[optPBE-vdW] RbCs3Te2 (space group #115): conventional cell volume = 349.3 Å³, number of formula units Z = 1
[DFT-r2SCAN] NiBa2O2F2 (space group #139): cell volume = 231.8 Å³, number of formula units Z = 2
[r2SCAN+rVV10] I-MoCu2S4: unit-cell volume (14 atoms) = 290.5 Å³, volume per atom = 20.75 Å³
[DFT-r2SCAN] NaZn2ScS4 (space group Pmn21): unit-cell volume (16 atoms) = 364.6 Å³
[GFN1-xTB (tight binding)] GaInN2 (space group #156): cell volume V = 179.6 Å³, number of formula units Z = 3
[DFT-HSE06] AuRbC2 (space group #131): cell volume V (Z = 2) = 224.6 Å³
[r2SCAN+rVV10] Al2Mg2Se4S (space group #164): volume of the conventional unit cell = 202.1 Å³, number of formula units Z = 1
[DFT-r2SCAN] La2Ru3CoIn4 (space group P-4m2): cell volume V (10 atoms) = 220.4 Å³, volume per atom = 22.04 Å³
[DFT-PBE] Ga5Al3Te2Se2S4 (space group #1): unit-cell volume = 436.5 Å³, number of formula units Z = 1
[DFT-r2SCAN] SrBaSiS4 (space group #11): volume of the conventional unit cell = 364.8 Å³, number of formula units Z = 2
[DFT-PBEsol] RbPS3 (space group #71): cell volume V (20 atoms) = 541.3 Å³
[vdW-DF2] Re2P (space group Pnma): unit cell volume (Z = 4) = 179.5 Å³, volume per atom = 14.96 Å³
[DFT-PBEsol] W2VN3 (space group P-6m2): conventional cell volume (6 atoms) = 57.20 Å³
[DFT-r2SCAN] Li4F3 (space group #129): volume of the conventional unit cell = 152.6 Å³, number of atoms in the cell = 14
[DFT-PBEsol] La2Pt3Si (space group Pmm2): volume of the conventional unit cell (Z = 1) = 129.8 Å³
[PET-OMat-S (machine-learned potential)] ferroelectric NbLiO3: cell volume V (hexagonal axes, 30 atoms) = 331.7 Å³
[DFT (LDA)] ZrTe2 (space group #164): volume of the conventional unit cell (Z = 1) = 83.07 Å³
[DFT-r2SCAN] TiSrO3 (space group #11): conventional cell volume (10 atoms) = 163.5 Å³
[PET-MAD-S 1.6 (machine-learned potential)] Ta2Hf5 (space group I4/mmm): unit-cell volume = 295.4 Å³, number of atoms in the cell = 14
[DFT-r2SCAN] HgLi4 (space group #87): volume of the conventional unit cell = 176.7 Å³, number of atoms in the cell = 10
[DFT-PBEsol] BaLiP (space group #187): unit cell volume = 73.99 Å³, number of atoms in the cell = 3
[DFT-PBEsol] TaSbS5 (space group #107): unit cell volume = 461.5 Å³, number of formula units Z = 2, volume per atom = 32.97 Å³
[PET-OMat-S (machine-learned potential)] half-Heusler ErNiSb (space group F-43m): unit cell volume (12 atoms) = 251.0 Å³
[DFT (LDA)] Cu2CdCa3O6 (space group #10): unit cell volume (Z = 1) = 143.5 Å³, volume per atom = 11.96 Å³